Calculated properties

compound, space group, theory, remark, total spin moment per formula unit [μB]
Na2ZnBe2O4, Cm, r2SCAN meta-GGA, -, 0.00
manaksite (KMnNaO10Si4), -, r2SCAN+U, -, 0.00
As2Co6Mn2P, "Pmmn, #59", DFT (PBE), another spin order may be lower, 10.50
FePdSc, "Imma, #74", DFT (PBE), another spin order may be lower, 2.11
GdIrSi3, "I4mm, #107", r2SCAN meta-GGA, other calculations of this phase find no net moment, 6.98
Se8VZr3, "R-3m, #166", rVV10+SOC, another spin order may be lower, 1.14
AuPb3, "Pm-3m, #221", r2SCAN meta-GGA, -, 0.00
TlLu7Y8O16(O2)8, Cm, r2SCAN meta-GGA, -, 0.00
KNbO2S, "P4mm, #99", r2SCAN+rVV10, -, 0.00
AuCuInSb, "P3m1, #156", r2SCAN meta-GGA, -, 0.00
Br4Cu2Zn, "P-42m, #111", r2SCAN meta-GGA, -, 0.00
CaMgSe2, R-3m, r2SCANh, -, 0.00
Ba2RuS6Sr, "R-3, #148", HSE06 hybrid DFT, not the ground state, 4.0
alpha-FeC2O4·2H2O, -, r2SCAN+rVV10, -, 0.00
P34Si3Sr18Zn35, "P3m1, #156", LAK, -, 0.00
B2Co3Mo, "P6/mmm, #191", r2SCAN meta-GGA, -, 0.00
AlSi2Y, "P-3m1, #164", DFT (PBEsol), -, 0.00
vanadium trichloride (VCl3), "R-3, #148", SCAN, in its own antiferromagnetic order, 0.00
ErO3Sc, "Pnma, #62", HSE06 hybrid DFT, 4f moments left out, 0.00
PdScTb, "I4_1/amd, #141", r2SCAN meta-GGA, 4f moments left out, 0.00
CrGa2Se4, "P-3m1, #164", LDA+U, -, 3.88
Co3F8Zn, "P2/m, #10", DFT (PBEsol), another spin order may be lower, 9.0
Dy3FO4, "R-3m, #166", r2SCAN meta-GGA, 4f moments left out, 0.00
F6NiZr, "Fm-3m, #225", PBE0-1/3, other calculations of this phase find no net moment, 2.0